1. CoHfO3 (space group R-3): r²SCAN+U cell volume (hexagonal axes, 30 atoms) 347.1 Å³, volume per atom 11.57 Å³
2. ordered CdS0.5Se0.5 (space group C2/m): PBEsol (remark: doubtful: it relaxed to a cell whose proportions differ from the given one's by over 8%) cell volume (8 atoms) 168.3 Å³
3. ordered Mg0.5Zn0.5CuGa (space group P-3m1): PBEsol cell volume 88.04 Å³, number of atoms in the cell 6, volume per atom 14.67 Å³
4. ScCuSeS (space group Cm): r²SCAN cell volume (24 atoms) 465.4 Å³, volume per atom 19.39 Å³
5. vanadium(III) oxychloride (VOCl) (space group Pmmn): B3LYP (remark: it relaxed far from the starting structure) cell volume 158.0 Å³, number of atoms in the cell 6
6. PtSe (space group P42/m): r²SCAN cell volume (Z = 8) 317.8 Å³
7. NiAg (space group P-6m2): EAM (force field) cell volume 29.08 Å³, number of atoms in the cell 2
8. silica (SiO2) (space group P6322): PBE cell volume 194.4 Å³, number of atoms in the cell 12